Computed values

Calculations on NaN4 (space group I41/amd) (face: (0 0 1)) with a learned potential, on slabs that it relaxed and DFT didn't yield a mean surface energy of the equilibrium shape, from slabs that a learned potential relaxed and DFT didn't of 0.19 J/m², a share of the equilibrium shape on its main form of face, from slabs that a learned potential relaxed and DFT didn't of 35 %, a flatness of the equilibrium shape, from slabs that a learned potential relaxed and DFT didn't of 1.74, an elongation of the equilibrium shape, from slabs that a learned potential relaxed and DFT didn't of 1, a sphericity of the equilibrium shape, from slabs that a learned potential relaxed and DFT didn't of 0.89 and a share of the equilibrium shape on {001}, from slabs that a learned potential relaxed and DFT didn't of 19 %.